{"compound": "rhombohedral PbHgF3", "space_group": "R3c", "method": "SevenNet-l3i5 (machine-learned potential)", "cell volume (hexagonal axes, Z = 6) [Å³]": 552.0}